Simulation summary

When Ca2PdAu (Fm-3m) is calculated with PET-OMat-S (machine-learned potential), the cell volume is 373.1 Å³ and the number of formula units Z is 4.
When Ir2Te3 (Pbcn, orthorhombic) is calculated with PET-OMAD-S+D3(BJ) (machine-learned potential), the conventional cell volume is 432.8 Å³ and the number of atoms in the cell is 20.
We ran PBE on Ba2PdO3 (Immm) and found that its unit cell volume (12 atoms) is 216.7 Å³.
We ran LDA on In3GaP4 (P-43m) and found that its unit cell volume is 187.5 Å³ and its number of atoms in the cell is 8.
When Ru2GeO (R3m, rhombohedral) is calculated with WC, the volume of the conventional unit cell (hexagonal axes) is 156.6 Å³ and the number of atoms in the cell is 12.
We ran PBEsol on Ga4Ti2La (I4/mmm, tetragonal) and found that its volume of the conventional unit cell (14 atoms) is 253.0 Å³ and its volume per atom is 18.07 Å³.
When marcasite-type RuAs2 is calculated with WC, the conventional cell volume (Z = 2) is 100.0 Å³ and the volume per atom is 16.67 Å³.
When CoMnAg2O3 (P2_12_12_1, orthorhombic) is calculated with PBE+U, the cell volume V (Z = 4) is 425.0 Å³.